Q: What does DFT (PBE) give for AuAg3Sn4 (C2/m)?
A: The volume of the conventional unit cell is 382.9 Å³, the number of atoms in the cell is 16 and the volume per atom is 23.93 Å³.

Task: estimate the DFT-LDA result for the potassium yttrium scandium telluride K2YScTe8 (P422, no. 89).
Answer: volume of the conventional unit cell 374.0 Å³, number of atoms in the cell 12 and volume per atom 31.17 Å³

Q: What does r2SCAN meta-GGA give for orthorhombic magnesium silicon nitride (Pna21, no. 33)?
A: The volume of the conventional unit cell is 169.3 Å³ and the number of atoms in the cell is 16.

Q: What does r2SCAN+rVV10 give for the rubidium copper tin chloride Rb3Cu2Sn2Cl13 (Pmm2, no. 25)?
A: The volume of the conventional unit cell is 520.6 Å³, the number of formula units Z is 1 and the volume per atom is 26.03 Å³.

Q: What does GFN1-xTB (tight binding) give for Al1 As2 Ga2 P1 (P3m1, no. 156)?
A: The volume of the conventional unit cell is 273.0 Å³ and the number of formula units Z is 2.

Q: What does PET-MAD-S 1.6 (machine-learned potential) give for MnP-type tungsten phosphide?
A: The volume of the conventional unit cell (8 atoms) is 116.3 Å³.

Task: estimate the r2SCAN meta-GGA result for olivine-type Mg2SnS4.
Answer: volume of the conventional unit cell (Z = 4) 612.4 Å³

Task: estimate the DFT (PBEsol) result for Cd2 S1 Se2 Sn1 (I4mm, no. 107).
Answer: volume of the conventional unit cell (12 atoms) 274.0 Å³

Q: What does r2SCAN+rVV10 give for the hafnium tantalum niobium carbide HfTaNbC3 (P4mm, no. 99)?
A: The volume of the conventional unit cell (Z = 2) is 139.2 Å³.

Task: estimate the HSE06 hybrid DFT result for the magnesium cadmium mercury telluride MgCdHg2Te4 (Pm, no. 6).
Answer: volume of the conventional unit cell 279.8 Å³ and number of atoms in the cell 8

Q: What does PET-MAD-S 1.6+D3(BJ) (machine-learned potential) give for the mercury indium gallium telluride HgInGaTe4 (C2, no. 5)?
A: The volume of the conventional unit cell (14 atoms) is 464.3 Å³.

Task: estimate the r2SCAN meta-GGA result for Be1 Mg1 P4 Si2 (I-4, no. 82).
Answer: volume of the conventional unit cell 300.2 Å³, number of atoms in the cell 16 and volume per atom 18.76 Å³

Task: estimate the PET-OMAD-S (machine-learned potential) result for GeF2 (P41212).
Answer: volume of the conventional unit cell (12 atoms) 196.6 Å³

Task: estimate the DFT (PBE) result for C3 Si5 (P-43m, no. 215).
Answer: volume of the conventional unit cell (Z = 1) 101.5 Å³ and volume per atom 12.69 Å³

Q: What does r2SCAN meta-GGA give for Hf9Mo4Si (P63/mmc)?
A: The volume of the conventional unit cell is 558.6 Å³, the number of atoms in the cell is 28 and the volume per atom is 19.95 Å³.

Q: What does r2SCAN+rVV10 give for intermetallic VRh7 (P-6m2, no. 187)?
A: The volume of the conventional unit cell is 107.7 Å³, the number of formula units Z is 1 and the volume per atom is 13.46 Å³.

Q: What does r2SCAN+U give for the potassium gallium vanadium oxide K3Ga2V3O12 (C2/c, no. 15)?
A: The volume of the conventional unit cell (Z = 4) is 1070 Å³.

Q: What does r2SCAN+D3(BJ) give for intermetallic Zn6InSn (P-6m2, no. 187)?
A: The volume of the conventional unit cell (Z = 1) is 138.0 Å³.

Task: estimate the r2SCAN+rVV10 result for FrRbAt2 (R-3m).
Answer: volume of the conventional unit cell (hexagonal axes) 689.9 Å³ and number of atoms in the cell 12

Q: What does r2SCAN meta-GGA give for La2CuGaO6 (I4/m)?
A: The volume of the conventional unit cell (20 atoms) is 233.4 Å³ and the volume per atom is 11.67 Å³.

Q: What does r2SCAN meta-GGA give for Nb3Mo4Cr (P4/mmm)?
A: The volume of the conventional unit cell is 127.4 Å³ and the number of formula units Z is 1.

Q: What does PET-OMat-S (machine-learned potential) give for C5 Si4 Ta1 (P3m1, no. 156)?
A: The volume of the conventional unit cell (10 atoms) is 112.4 Å³.

Q: What does r2SCAN+rVV10 give for rock-salt cadmium telluride?
A: The volume of the conventional unit cell (Z = 4) is 221.4 Å³.

Task: estimate the DFT (PBEsol) result for intermetallic PdAuSn8 (C222, no. 21).
Answer: volume of the conventional unit cell 483.4 Å³ and number of formula units Z 2